First-principles data

crystal, space group, method, remark, result
Ta4GeC3, "P6_3/mmc, hexagonal", GGA-PBEsol, -, unit cell volume (16 atoms) 199.0 Å³
MnFeO2(OH)2, Fdd2, r2SCAN+U, -, unit cell volume 533.8 Å³; number of formula units Z 8
CaSb, "P6_3/mmc, hexagonal", LDA, -, unit cell volume (Z = 2) 121.1 Å³; volume per atom 30.28 Å³
SbTeI, R3m, r2SCAN+rVV10, -, unit cell volume (hexagonal axes) 331.5 Å³; number of atoms in the cell 9
Sc2Al, "P6_3/mmc, hexagonal", MS2, -, unit cell volume (6 atoms) 127.2 Å³; volume per atom 21.20 Å³
Ti3Ni4Al, "Im-3m, cubic", GGA-PBE, -, unit cell volume (Z = 2) 213.1 Å³; volume per atom 13.32 Å³
CsPt(HF2)F4, "C2, monoclinic", r²SCAN, -, unit cell volume 298.1 Å³; number of formula units Z 2; volume per atom 16.56 Å³
LiLu2NbO6, "Pmn2_1, orthorhombic", r²SCAN, -, unit cell volume (Z = 2) 255.0 Å³; volume per atom 12.75 Å³
Sc2ZrN3, Immm, LDA, -, unit cell volume 133.0 Å³; number of atoms in the cell 12; volume per atom 11.08 Å³
ScTa2Al4, "I4/mmm, tetragonal", r2SCAN+D3(BJ)-ATM, -, unit cell volume 244.4 Å³; number of formula units Z 2; volume per atom 17.46 Å³
CsKMg2Sb2, "P4mm, tetragonal", PET-OMat-S+D3(BJ) (machine-learned potential), -, unit cell volume (6 atoms) 200.8 Å³
sodium hexafluorozirconate, "P-62m, hexagonal", r²SCAN, -, unit cell volume (9 atoms) 100.8 Å³
CrFe2V2Si3, "Ibam, orthorhombic", GGA-PBE, -, unit cell volume 387.2 Å³; number of formula units Z 4
ScAgCdAl, "F-43m, cubic", GGA-PBEsol, -, unit cell volume 293.4 Å³; number of atoms in the cell 16; volume per atom 18.34 Å³
ThSnBr6, "R-3, rhombohedral", r2SCAN+rVV10, -, unit cell volume (hexagonal axes) 838.6 Å³; number of formula units Z 3
Sb2Se, "P2/m, monoclinic", r2SCAN+rVV10, -, unit cell volume 163.7 Å³; number of formula units Z 2; volume per atom 27.28 Å³
ordered InP0.25As0.75, "Pmm2, orthorhombic", LDA, -, unit cell volume (8 atoms) 212.2 Å³
Sc3InSe6, "R3, rhombohedral", HSE, -, unit cell volume (hexagonal axes) 738.3 Å³; number of formula units Z 3
ordered Mg0.5Zn0.5Se, "P3m1, trigonal", r²SCAN, -, unit cell volume (4 atoms) 97.88 Å³
Co5Pt, "R32, rhombohedral", r²SCAN, -, unit cell volume (hexagonal axes) 208.8 Å³; number of formula units Z 3
Mn3Cu2Zn3, "Immm, orthorhombic", GGA-PBEsol, -, unit cell volume 200.0 Å³; number of atoms in the cell 16
MgPb7SeS7, "Cm, monoclinic", r²SCAN, -, unit cell volume 832.2 Å³; number of formula units Z 2
plumboselite (Pb3O2(SeO3)), -, r2SCAN+rVV10, -, unit cell volume 646.2 Å³; number of formula units Z 4; volume per atom 17.95 Å³
PbSnSe2, "P4/mmm, tetragonal", revTPSS, -, unit cell volume 112.7 Å³; number of formula units Z 1
MgZnWO5, "C2/m, monoclinic", r²SCAN, -, unit cell volume (Z = 4) 450.9 Å³
AlSb2PTe5, P3m1, rev-vdW-DF2, -, unit cell volume 259.3 Å³; number of formula units Z 1
VMnB3, Cmcm, r²SCAN, -, unit cell volume (20 atoms) 160.6 Å³
Hf3NiIr2Zn2Al, "Amm2, orthorhombic", r²SCAN, -, unit cell volume (18 atoms) 291.8 Å³
CaCoMnGe2, "I-4m2, tetragonal", r²SCAN, doubtful, unit cell volume (10 atoms) 174.2 Å³
ZnPbSTe, "R3m, rhombohedral", PET-OMAD-S (machine-learned potential), -, unit cell volume (hexagonal axes) 286.0 Å³; number of formula units Z 3
Tl2Cu2CrSe4, C2/m, r²SCAN, -, unit cell volume (18 atoms) 401.6 Å³
Ca2InO3F, "P4/nmm, tetragonal", r²SCAN, -, unit cell volume (14 atoms) 203.2 Å³